{"compound": "CaB4O7", "space_group": "Pmn21", "system": "F on O's site, site 2a at 0 0.78 0.6", "method": "HSE", "remark": "further charges may be stable", "transition level above valence band (+1/-1) [eV]": 5.72, "transition level below conduction band (+1/-1) [eV]": 2.87}
{"compound": "A-site-ordered perovskite BaLaCo2O6", "space_group": "P4/mmm", "method": "r2SCAN+U", "field gradient Vzz (Ba) [×10²¹ V/m²]": -0.40, "field gradient's asymmetry (Ba)": 0.00, "quadrupole coupling size (Ba) [MHz]": 2.29, "highest NQR line (Ba) [MHz]": 1.15, "field gradient Vzz (La) [×10²¹ V/m²]": -3.58, "field gradient's asymmetry (La)": 0.00}
{"compound": "NiFeS4", "space_group": "P2_1/c", "method": "r²SCAN", "density [g/cm³]": 4.74, "energy above competing phases [meV/atom]": 14, "cohesive energy [eV/atom]": 3.98}
{"compound": "Ba2CuIrO6", "space_group": "I4/mmm", "method": "r²SCAN", "distance to the next valence band of its spin [eV]": 0.04}
{"compound": "Cs2LiIr(CN)6", "space_group": "Fm-3m", "method": "HSE", "calculated least direct gap [eV]": 7.11, "calculated band gap with spin-orbit coupling [eV]": 6.44, "calculated least direct gap with spin-orbit coupling [eV]": 6.81}
{"compound": "SrFe3(PO4)3", "space_group": "Imma", "system": "(010) surface, outermost layer a half layer of O, subsurface a half layer of SrPO2, a half layer of O and FeO2", "method": "r2SCAN+U", "moment within spheres of topmost atoms (Fe) [μB]": 3.41}
{"compound": "Rb4Fe2O5", "space_group": "C2/c", "method": "r2SCAN+U", "shear modulus [GPa]": 15.8, "Young's modulus [GPa]": 41.8, "Poisson ratio": 0.32, "density [g/cm³]": 4.04, "hydrostatic bulk modulus [GPa]": 39.2, "universal anisotropy index": 1.8}
{"compound": "ScRuGe", "space_group": "P-62m", "method": "r²SCAN", "density [g/cm³]": 7.51, "energy above competing phases [meV/atom]": -119, "cohesive energy [eV/atom]": 5.58, "states at Fermi level [per eV per atom]": 0.28}
{"compound": "Ar(100)/Sr2Ge(001) junction", "method": "r2SCAN+rVV10 with HSE06 band edges", "valence offset (film less substrate) [eV]": -8.69, "conduction offset (film less substrate) [eV]": 0.939}
{"compound": "MnTl2SnPo4", "space_group": "I-42m", "method": "r2SCAN + SOC", "orbital moments (spins along c, Mn) [μB]": 0.067, "orbital moments (spins along a, Mn) [μB]": 0.066}
{"compound": "Ru2B3", "space_group": "P6_3/mmc", "system": "(10-13) surface", "method": "r²SCAN", "surface energy [J/m²]": 2.88}
{"compound": "Sr5Sb4O15", "space_group": "P-3m1", "method": "GAM", "remark": "doubtful: it includes the strain energy of another functional's geometry", "formation energy [eV per atom]": -1.84}
{"compound": "CdMgZnSSe2", "space_group": "Cc", "system": "ε_[010] = +0.75%, uniaxial", "method": "GGA-PBEsol", "remark": "without LO-TO splitting", "highest zone-center phonon frequency [cm⁻¹]": 335}
{"compound": "AgBiF4", "space_group": "I4_1/amd", "system": "(110) surface, outermost layer 2 F, subsurface AgBi", "method": "r²SCAN", "outer atoms move out from slab middle (F) [Å]": -0.18}
{"compound": "La2GeSe", "space_group": "C2/c", "method": "HSE", "calculated band gap [eV]": 0.00}
{"compound": "Li3SmBi2", "space_group": "P-3m1", "method": "r²SCAN", "field gradient Vzz (Bi) [×10²¹ V/m²]": 2.52, "field gradient's asymmetry (Bi)": 0.00, "quadrupole coupling size (Bi) [MHz]": 25.8, "highest NQR line (Bi) [MHz]": 4.29}
{"compound": "AlGa4NP4", "space_group": "R3m", "system": "-3% biaxial strain parallel to (0001)", "method": "PET-OMat-S (machine-learned potential)", "volume [Å³ per atom]": 17.9}
{"compound": "Ba2CdWO6", "space_group": "I4/m", "system": "at 6 gigapascals", "method": "HSE06+BSE", "binding energy of the lowest direct exciton [eV]": 0.942, "energy of the lowest bright exciton [eV]": 4.159, "refractive index at 589 nm with excitons": 2.235}
{"compound": "Sc2ZrNi9", "space_group": "P63/mmc", "method": "r²SCAN", "quadrupole coupling size (Zr) [MHz]": 33.4, "highest NQR line (Zr) [MHz]": 10.0}
{"compound": "OsSbTe", "space_group": "P2_1/c", "method": "HSE06 + SOC", "undoped Seebeck coefficient (best conducting, 900 K) [μV/K]": -58, "undoped Seebeck coefficient (second, 900 K) [μV/K]": 331, "undoped Seebeck coefficient (third, 900 K) [μV/K]": 157}
{"compound": "Ca2NiO3Br", "space_group": "P4/nmm", "method": "PBEsol+DMFT", "calculated band gap [eV]": 0.00}
{"compound": "BiNiO4", "space_group": "I41md", "method": "r2SCAN+U shifted to the HSE06 gap", "calculated onset above band gap [eV]": 0.32, "onset of direct absorption at 10 per μm [eV]": 1.53, "direct absorption at 589 nm [per μm]": 54, "efficiency of an ideal solar cell 0.5 μm thick by direct absorption [%]": 23.4}
{"compound": "BaNi2Sn", "space_group": "Pmmn", "method": "r²SCAN", "hydrostatic bulk modulus [GPa]": 55.6}
{"compound": "W2MoS4Se2", "space_group": "P-6m2", "system": "Cr substituting for Mo, 1 in 4", "method": "GGA-PBEsol", "calculated widest gap near the Fermi level [eV]": 0.967, "calculated gap between filled and empty levels [eV]": 0.967}